First-principles data

[r2SCAN+rVV10] Ba2BiNbO6 (C2/m): unit cell volume = 312.2 Å³, number of atoms in the cell = 20
[r2SCAN meta-GGA] Nb36PtSi23 (Pmm2): unit cell volume (Z = 1) = 957.0 Å³, volume per atom = 15.95 Å³
[DFT (PBEsol)] ScGa3N4 (Pm-3m): cell volume V = 79.67 Å³, number of formula units Z = 1, volume per atom = 9.958 Å³
[r2SCAN meta-GGA] cubic Gd₄CoCd (F-43m, no. 216): cell volume = 2522 Å³, number of formula units Z = 16
[r2SCAN meta-GGA] tetragonal Nb₄CuSi (P4/mcc, no. 124): unit cell volume (12 atoms) = 193.9 Å³, volume per atom = 16.16 Å³
[r2SCAN+U] LiMnFeO3 (Cm): cell volume V = 140.3 Å³, number of formula units Z = 2
[r2SCAN+rVV10] Hg6SiAs2S2F6 (P3m1): cell volume (17 atoms) = 380.8 Å³, volume per atom = 22.40 Å³
[DFT (PBE)] tetragonal KPrTe₄ (P4/nbm, no. 125): volume of the conventional unit cell = 438.7 Å³, number of atoms in the cell = 12, volume per atom = 36.56 Å³
[PET-MAD-S 1.6 (machine-learned potential)] tetragonal PbSn₄Te₅ (I4/mmm, no. 139): unit cell volume (Z = 2) = 662.6 Å³
[HISS] cubic CsVCl₆ (F-43m, no. 216): volume of the unit cell (32 atoms) = 1104 Å³, volume per atom = 34.49 Å³
[r2SCAN meta-GGA] monoclinic CaLa₄O₆ (C2/m, no. 12): unit-cell volume (Z = 4) = 740.5 Å³
[mBEEF] monoclinic Mg₂Cd (C2/c, no. 15): unit-cell volume (Z = 4) = 254.7 Å³, volume per atom = 21.22 Å³
[r2SCAN+rVV10] α-Fe₂O₃ (R-3c, no. 167): cell volume V (hexagonal axes) = 296.4 Å³, number of formula units Z = 6
[r2SCAN meta-GGA] tetragonal SnSiO₄ (I-4m2, no. 119): cell volume V = 132.8 Å³, number of atoms in the cell = 12
[HSE06 hybrid DFT] rhombohedral HgZnO₂ (R-3m, no. 166): unit-cell volume (hexagonal axes) = 163.9 Å³, number of formula units Z = 3, volume per atom = 13.66 Å³
[mBEEF] tetragonal BeCdO₂ (I-42d, no. 122): volume of the conventional unit cell = 168.8 Å³, number of atoms in the cell = 16, volume per atom = 10.55 Å³
[MS2] Ti₃SiC₂ MAX phase: unit-cell volume (Z = 2) = 143.3 Å³, volume per atom = 11.94 Å³
[r2SCAN+rVV10] PbFCl-type PbIF: volume of the unit cell = 157.9 Å³, number of atoms in the cell = 6
[DFT (PBEsol)] tetragonal ScTaGa (P4/nmm, no. 129): unit cell volume = 113.3 Å³, number of formula units Z = 2
[r2SCAN meta-GGA] Mg3PdIn3Ge2 (P-62m): volume of the conventional unit cell = 184.7 Å³, number of atoms in the cell = 9
[r2SCAN+rVV10] orthorhombic KTlTe (Pnma, no. 62): unit cell volume (12 atoms) = 442.3 Å³
[r2SCAN+rVV10] orthorhombic Ta₂Mn₂SiP (Pmc2₁, no. 26): cell volume V = 161.6 Å³, number of atoms in the cell = 12
[r2SCAN meta-GGA] trigonal Ba₂H₃Br (P-3m1, no. 164): cell volume (Z = 1) = 131.1 Å³
[r2SCAN meta-GGA] Ta2Pd3 (I4/mmm): volume of the conventional unit cell = 158.6 Å³, number of formula units Z = 2
[SevenNet-l3i5+D3(BJ) (machine-learned potential)] rhombohedral ScAlCO (R-3m, no. 166): unit cell volume (hexagonal axes, 24 atoms) = 276.8 Å³
[MACE-MPA-0 (machine-learned potential)] Nb4Co4Ga2SbAs (I-4): volume of the unit cell = 390.1 Å³, number of formula units Z = 2
[r2SCAN meta-GGA] tetragonal Pt₈Cu₂ZnHg (I4/mmm, no. 139): volume of the unit cell = 356.6 Å³, number of atoms in the cell = 24
[HSE06 hybrid DFT] cubic La₃Bi₅O₁₂ (I-43m, no. 217): cell volume (80 atoms) = 1466 Å³, volume per atom = 18.32 Å³
[PET-OMat-S (machine-learned potential)] Cs2PbGeI2Br4 (I4/mmm): unit cell volume = 839.4 Å³, number of atoms in the cell = 20, volume per atom = 41.97 Å³
[PET-MAD-S 1.6 (machine-learned potential)] tetragonal Pt₄Ta₃Nb (I4/mmm, no. 139): unit cell volume (16 atoms) = 258.7 Å³
[r2SCAN+rVV10] trigonal SnPt₂SSe₅ (P3m1, no. 156): unit cell volume (Z = 1) = 202.0 Å³
[r2SCAN meta-GGA] cubic Li₃As (Fm-3m, no. 225) (remark: doubtful): cell volume V (16 atoms) = 224.5 Å³